Task: estimate the HLE17 result for WSn2S6 (space group C2/m, monoclinic).
Answer: calculated band gap 0.00 eV